First-principles data

[r2SCAN+rVV10] magnesium aluminum sulfide (MgAl2S4) (I-4): bulk modulus B0 = 46 GPa
[r2SCAN+U+rVV10] rubidium thallium molybdenum bromide (RbTl2MoBr6) (P2_1/c): hull distance = 23 meV atom⁻¹, crystal density = 5.31 g/cc, SOC-corrected formation energy = -1.097 eV per atom
[r²SCAN] Ta3W intermetallic (Cm): worst-axis ρ0λ = 6.15 ×10⁻¹⁶ Ω m²
[r2SCAN+U] magnesium chromium rhodium oxide (MgCrRhO4) (Imma): E_form = -2.11 eV per atom
[r²SCAN] melilite-type Ca2ZnSi2O7: electronic part of the relative permittivity (εel) = 2.87
[optPBE-vdW] MnAu3 intermetallic (P6_3/mmc), (0001) face, film thickness 7.0 Å (remark: not the ground state; doubtful: it includes the strain energy of another functional's geometry): specific surface energy = 0.89 J m-2
[r2SCAN+rVV10] Zn3BeTe4 (I-42m): rms displacement of Zn along c at 298 K = 0.115 Å, √⟨u_⊥c²⟩ of Zn at 298 K = 0.115 Å, rms displacement of Be along c at 298 K = 0.110 Å, √⟨u_⊥c²⟩ of Be at 298 K = 0.112 Å, rms displacement of Te along c at 298 K = 0.096 Å, √⟨u_⊥c²⟩ of Te at 298 K = 0.097 Å
[r²SCAN] Sc4ZnIn3 intermetallic (P4/mmm): net magnetic moment μ = 0.00 μB/atom
[r2SCAN+rVV10] BaPb2SnS4 (Imma): average QTAIM charge of Ba = 1.44 e, average QTAIM charge of Pb = 1.04 e, average QTAIM charge of Sn = 1.04 e, average QTAIM charge of S = -1.14 e
[r2SCAN+D4] Nb2AlC MAX phase (P6_3/mmc): single-crystal elastic constant C33 = 316 GPa, single-crystal elastic constant C44 = 150 GPa, single-crystal elastic constant C66 = 112 GPa
[r2SCAN+SOC] calcium magnesium chromium oxide (CaMg14CrO16) (Pmmm): m_orb(Cr) for M ∥ c = -0.027 μ_B
[r²SCAN] MnBPO (Pmc2_1): volume per atom = 12.5 Å³ per atom